[MACE-MPA-0 (machine-learned potential)] CeCuOTe (space group P4/nmm): lowest q = 0 optical phonon frequency ν_opt (minus sign if imaginary) = 35.59 cm⁻¹
[HSE06+D3] CClN (space group I4mm): lowest q = 0 optical phonon frequency ν_opt (minus sign if imaginary) = 116.9 cm⁻¹